| Crystal | Space group | Functional | Plasma frequency [eV] | Root mean square (RMS) electron velocity on the Fermi surface [×10⁵ m/s] | Interconnect figure of merit ρλ [×10⁻¹⁶ Ω m²] | ω_p,min [eV] | Maximum Drude plasma frequency [eV] | Product of resistivity and electron mean free path along the most favourable axis [×10⁻¹⁶ Ω m²] |
|---|---|---|---|---|---|---|---|---|
| CoCu2La8 | C2/m, no. 12 | r²SCAN | 2.15 | 2.38 | 27.4 | 1.89 | 2.43 | 22.7 |